Calculated properties

Q: What does rigid-ion Morse (force field) give for orthorhombic Ge3O8Sn in Immm?
A: The conventional cell volume is 240.9 Å³, the number of atoms in the cell is 24 and the volume per atom is 10.04 Å³.

Task: estimate the PET-OMAD-S (machine-learned potential) result for WSi2C3 in I-4m2.
Answer: volume of the unit cell 133.7 Å³ and number of formula units Z 2

Task: estimate the r2SCAN+rVV10 result for rhombohedral AlNaSe4Zn2 in R-3m.
Answer: cell volume V (hexagonal axes, Z = 3) 518.6 Å³

Q: What does HSE give for orthorhombic Au2NiZn in Pmmm?
A: The unit cell volume (Z = 1) is 59.26 Å³ and the volume per atom is 14.82 Å³.

Task: estimate the r2SCAN+rVV10 result for orthorhombic Cl5In2LiSr in Cmc21.
Answer: conventional cell volume (Z = 4) 984.2 Å³ and volume per atom 27.34 Å³

Q: What does HSE give for Pb2SnSeTe2 in Imm2?
A: The unit-cell volume is 386.2 Å³, the number of atoms in the cell is 12 and the volume per atom is 32.19 Å³.

Q: What does r²SCAN give for orthorhombic AgCuZr4 in Cmmm?
A: The volume of the unit cell is 244.5 Å³ and the number of formula units Z is 2.

Task: estimate the r2SCAN+rVV10 result for AuCd-type MoPt.
Answer: unit-cell volume 59.96 Å³, number of atoms in the cell 4 and volume per atom 14.99 Å³

Q: What does r²SCAN give for triclinic MoPd15Se32 in P-1?
A: The unit cell volume (Z = 1) is 1001 Å³.

Task: estimate the LAK result for CdEr2S4 spinel.
Answer: unit cell volume 1427 Å³ and number of formula units Z 8

Task: estimate the PET-OMAD-S (machine-learned potential) result for AgGaGeS4 in I-4.
Answer: unit cell volume 306.7 Å³ and number of atoms in the cell 14

Q: What does WC give for tetragonal AsLi in P4/mmm?
A: The cell volume (2 atoms) is 31.99 Å³.

Task: estimate the r²SCAN result for stannite CdCu2GeSe4 in I-42m.
Answer: conventional cell volume (16 atoms) 370.2 Å³ and volume per atom 23.14 Å³

Q: What does GGA-PBE give for Ti2RuPd in Fm-3m?
A: The unit cell volume (Z = 4) is 244.5 Å³ and the volume per atom is 15.28 Å³.

Q: What does DFT-LDA give for orthorhombic Al3As2Sb in Pmn21?
A: The cell volume (Z = 2) is 290.6 Å³.

Q: What does HISS give for chalcopyrite-type Sb2SnZn?
A: The unit cell volume is 497.8 Å³, the number of atoms in the cell is 16 and the volume per atom is 31.11 Å³.